First-principles data

- Ba$_{6}$Sc$_{2}$W$_{3}$O$_{18}$ in R$\bar{3}$m, rhombohedral: DFT (r2SCAN) barium 5p occupation number per atom 5.9, VBM-referenced center of mass of the occupied Ba 5p partial DOS -10.36 eV, scandium 3d occupation number per atom 1.3, VBM-referenced center of mass of the occupied Sc 3d partial DOS -2.37 eV, tungsten 5d occupation number per atom 3.1, VBM-referenced center of mass of the occupied W 5d partial DOS -3.96 eV
- LuNiF$_{6}$ in C2/m, monoclinic: r²SCAN+U lutetium 5d occupation number per atom 0.9, VBM-referenced center of mass of the occupied Lu 5d partial DOS -3.24 eV, lutetium 4f occupation number per atom 14, VBM-referenced center of mass of the occupied Lu 4f partial DOS -1.26 eV, nickel 3d occupation number per atom 7.8, VBM-referenced center of mass of the occupied Ni 3d partial DOS -3.47 eV
- CsMgVBr$_{6}$ in C2, monoclinic: r²SCAN+U+rVV10 cesium 5p occupation number per atom 6.0, VBM-referenced center of mass of the occupied Cs 5p partial DOS -7.07 eV, vanadium 3d occupation number per atom 3.4, VBM-referenced center of mass of the occupied V 3d partial DOS -1.59 eV, bromine 4p occupation number per atom 5.6, VBM-referenced center of mass of the occupied Br 4p partial DOS -1.80 eV
- La$_{3}$CoIn$_{3}$Ge$_{2}$ in P$\bar{6}$2m, hexagonal: DFT (r2SCAN) lanthanum 5d occupation number per atom 2.2, mean energy of the filled lanthanum 5d states measured from the Fermi level -2.25 eV, lanthanum 4f occupation number per atom 0.2, mean energy of the filled lanthanum 4f states measured from the Fermi level -1.61 eV, cobalt 3d occupation number per atom 7.8, mean energy of the filled cobalt 3d states measured from the Fermi level -1.85 eV
- NbW$_{3}$ in Fm$\bar{3}$m, cubic: DFT (r2SCAN) niobium 4d occupation number per atom 4.3, mean energy of the filled niobium 4d states measured from the Fermi level -2.53 eV, tungsten 5d occupation number per atom 4.9, mean energy of the filled tungsten 5d states measured from the Fermi level -2.59 eV
- CaSc$_{2}$Au$_{4}$In in R$\bar{3}$m, rhombohedral: DFT (r2SCAN) indium 5p occupation number per atom 2.8, mean energy of the filled indium 5p states measured from the Fermi level -3.33 eV
- Co$_{5}$PdTe$_{12}$ in C2/m, monoclinic: r²SCAN+rVV10 cobalt 3d occupation number per atom 8.0, mean energy of the filled cobalt 3d states measured from the Fermi level -1.62 eV, palladium 4d occupation number per atom 9.1, mean energy of the filled palladium 4d states measured from the Fermi level -3.98 eV, tellurium 5s occupation number per atom 1.9, mean energy of the filled tellurium 5s states measured from the Fermi level -11.50 eV
- Mg$_{2}$Pd$_{3}$Al in P$\bar{3}$m1, trigonal: DFT (r2SCAN) palladium 4d occupation number per atom 9.5, mean energy of the filled palladium 4d states measured from the Fermi level -3.52 eV, aluminum 3p occupation number per atom 2.6, mean energy of the filled aluminum 3p states measured from the Fermi level -3.45 eV
- FeIrAs$_{4}$ in P2/m, monoclinic: DFT (r2SCAN) arsenic 4p occupation number per atom 3.4, mean energy of the filled arsenic 4p states measured from the Fermi level -4.00 eV
- ordered KMg$_{0.5}$Zn$_{0.5}$F$_{3}$ in P4/mmm, tetragonal: DFT (r2SCAN) potassium 3p occupation number per atom 6.0, VBM-referenced center of mass of the occupied K 3p partial DOS -10.43 eV, zinc 3d occupation number per atom 10, VBM-referenced center of mass of the occupied Zn 3d partial DOS -2.95 eV, fluorine 2p occupation number per atom 5.8, VBM-referenced center of mass of the occupied F 2p partial DOS -2.37 eV
- Zr$_{10}$In$_{3}$Bi$_{3}$ in P$\bar{6}$2m, hexagonal: DFT (r2SCAN) zirconium 4d occupation number per atom 3.1, mean energy of the filled zirconium 4d states measured from the Fermi level -1.66 eV, indium 5s occupation number per atom 1.2, mean energy of the filled indium 5s states measured from the Fermi level -6.07 eV, indium 5p occupation number per atom 2.5, mean energy of the filled indium 5p states measured from the Fermi level -2.11 eV
- monoclinic CsRbSnS3 in No. 12: r²SCAN+rVV10 tin 5p occupation number per atom 2.0, sulfur 3p occupation number per atom 4.9, VBM-referenced center of mass of the occupied S 3p partial DOS -1.15 eV
- Rh$_{2}$TiIn in I4/mmm, tetragonal: DFT (r2SCAN) rhodium 4d occupation number per atom 8.4, mean energy of the filled rhodium 4d states measured from the Fermi level -2.91 eV, titanium 3d occupation number per atom 2.7, mean energy of the filled titanium 3d states measured from the Fermi level -2.57 eV, indium 5s occupation number per atom 1.1, mean energy of the filled indium 5s states measured from the Fermi level -6.84 eV
- C7H3CdNO4 in P21/c: r²SCAN+rVV10 cadmium 4d occupation number per atom 10, VBM-referenced center of mass of the occupied Cd 4d partial DOS -5.99 eV, carbon 2p occupation number per atom 2.5, VBM-referenced center of mass of the occupied C 2p partial DOS -5.23 eV, oxygen 2p occupation number per atom 4.8, VBM-referenced center of mass of the occupied O 2p partial DOS -2.91 eV
- ScNiRh$_{4}$In$_{2}$ in P4/mmm, tetragonal: DFT (r2SCAN) indium 5s occupation number per atom 1.1, mean energy of the filled indium 5s states measured from the Fermi level -6.49 eV, indium 5p occupation number per atom 2.2, mean energy of the filled indium 5p states measured from the Fermi level -3.49 eV
- Ba$_{2}$NdMoO$_{6}$ in P$\bar{1}$, triclinic: r²SCAN+U oxygen 2p occupation number per atom 5.0, VBM-referenced center of mass of the occupied O 2p partial DOS -3.29 eV
- Bi$_{3}$PdO$_{7}$ in C222$_{1}$, orthorhombic: DFT (r2SCAN) oxygen 2p occupation number per atom 4.9, mean energy of the filled oxygen 2p states measured from the Fermi level -3.48 eV
- Sm$_{8}$CoGa$_{3}$ in P6$_{3}$mc, hexagonal: DFT (r2SCAN) gallium 4p occupation number per atom 2.4, VBM-referenced center of mass of the occupied Ga 4p partial DOS -1.65 eV
- Mg$_{18}$In$_{11}$ in Cm, monoclinic: DFT (r2SCAN) indium 5s occupation number per atom 1.4, mean energy of the filled indium 5s states measured from the Fermi level -5.76 eV, indium 5p occupation number per atom 3.1, mean energy of the filled indium 5p states measured from the Fermi level -3.00 eV
- ordered BaAu$_{2}$In$_{0.5}$Al$_{1.5}$ in P$\bar{4}$m2, tetragonal: DFT (r2SCAN) indium 5p occupation number per atom 2.4, mean energy of the filled indium 5p states measured from the Fermi level -2.81 eV, aluminum 3p occupation number per atom 2.4, mean energy of the filled aluminum 3p states measured from the Fermi level -2.86 eV
- KCaNb2O6F in Imma: DFT (r2SCAN) fluorine 2p occupation number per atom 5.8, VBM-referenced center of mass of the occupied F 2p partial DOS -3.42 eV
- Ba$_{3}$Pd$_{2}$ScO$_{9}$ in P$\bar{3}$m1, trigonal: DFT (r2SCAN) oxygen 2p occupation number per atom 5.0, mean energy of the filled oxygen 2p states measured from the Fermi level -2.14 eV
- Ta$_{5}$GaAlSn in Fmmm, orthorhombic: DFT (r2SCAN) aluminum 3p occupation number per atom 2.4, mean energy of the filled aluminum 3p states measured from the Fermi level -3.36 eV, tin 5s occupation number per atom 1.2, mean energy of the filled tin 5s states measured from the Fermi level -8.67 eV, tin 5p occupation number per atom 2.9, mean energy of the filled tin 5p states measured from the Fermi level -3.67 eV
- Sr$_{2}$Pd$_{5}$Sb$_{2}$ in P4/mmm, tetragonal: DFT (r2SCAN) palladium 4d occupation number per atom 9.5, mean energy of the filled palladium 4d states measured from the Fermi level -2.76 eV, antimony 5s occupation number per atom 1.6, mean energy of the filled antimony 5s states measured from the Fermi level -10.05 eV, antimony 5p occupation number per atom 3.7, mean energy of the filled antimony 5p states measured from the Fermi level -3.50 eV
- B$_{2}$H$_{6}$ in P2$_{1}$/c, monoclinic: r²SCAN+rVV10 boron 2p occupation number per atom 2.4, VBM-referenced center of mass of the occupied B 2p partial DOS -2.14 eV, hydrogen 1s occupation number per atom 0.9, VBM-referenced center of mass of the occupied H 1s partial DOS -2.81 eV
- FrBi(CO$_{3}$)$_{2}$ in C2/c, monoclinic: DFT (r2SCAN) oxygen 2p occupation number per atom 4.8, VBM-referenced center of mass of the occupied O 2p partial DOS -2.94 eV
- Ta$_{3}$Al$_{5}$ in Cmmm, orthorhombic: DFT (r2SCAN) tantalum 5d occupation number per atom 4.3, mean energy of the filled tantalum 5d states measured from the Fermi level -2.54 eV, aluminum 3p occupation number per atom 2.1, mean energy of the filled aluminum 3p states measured from the Fermi level -4.12 eV
- Zr$_{13}$Fe$_{2}$ in P$\bar{1}$, triclinic: DFT (r2SCAN) zirconium 4d occupation number per atom 3.1, mean energy of the filled zirconium 4d states measured from the Fermi level -1.52 eV, iron 3d occupation number per atom 6.9, mean energy of the filled iron 3d states measured from the Fermi level -1.91 eV
- GaSbO4 in P21/c: DFT (r2SCAN) antimony 5p occupation number per atom 1.1, VBM-referenced center of mass of the occupied Sb 5p partial DOS -5.16 eV, oxygen 2p occupation number per atom 5.0, VBM-referenced center of mass of the occupied O 2p partial DOS -2.91 eV
- Sr2PdCuP2 in P-6m2: DFT (r2SCAN) palladium 4d occupation number per atom 9.4, mean energy of the filled palladium 4d states measured from the Fermi level -3.20 eV, copper 3d occupation number per atom 9.8, mean energy of the filled copper 3d states measured from the Fermi level -2.93 eV, phosphorus 3p occupation number per atom 4.5, mean energy of the filled phosphorus 3p states measured from the Fermi level -2.73 eV
- CaEu(CN2)Cl2 in Cm: DFT (r2SCAN) europium 5d occupation number per atom 0.9, VBM-referenced center of mass of the occupied Eu 5d partial DOS -6.25 eV, europium 4f occupation number per atom 7.0, VBM-referenced center of mass of the occupied Eu 4f partial DOS -0.11 eV, carbon 2p occupation number per atom 1.9, VBM-referenced center of mass of the occupied C 2p partial DOS -7.77 eV
- FrP$_{15}$ in P$\bar{1}$, triclinic: r²SCAN+rVV10 phosphorus 3p occupation number per atom 3.4, VBM-referenced center of mass of the occupied P 3p partial DOS -3.86 eV